First-principles data

r²SCAN+U run on Y2NiTiO6 in P21/c, No. 14 finished: Cv (T = 50 K) = 23 J/(mol K), Cv (T = 100 K) = 73 J/(mol K), Cv (T = 200 K) = 154 J/(mol K), Cv (T = 298 K) = 194 J/(mol K), Cv (T = 600 K) = 233 J/(mol K), Cv (T = 1000 K) = 243 J/(mol K)